DFT results

RPBE run on Th2Ni6Ru2P (thorium nickel ruthenium phosphide) [Amm2, #38], (010) surface plane finished: dissociative adsorption barrier of gas-phase N2 (RPBE) = 0.01 eV, DFT-RPBE N2 dissociation barrier relative to the adsorbed molecule = 1.06 eV, RPBE energy of the N2 dissociation transition state relative to the gas-phase molecule and clean surface = -0.45 eV, RPBE E_ads(N2, molecular) = -1.52 eV, RPBE dissociative adsorption energy of N2 (adjacent fragments) = -1.38 eV
RPBE run on calcium magnesium silicide (CaMgSi) [Pnma, #62], (100) surface plane (remark: on (100), nearest to Si) finished: dissociative adsorption barrier of gas-phase N2 (RPBE) = 1.12 eV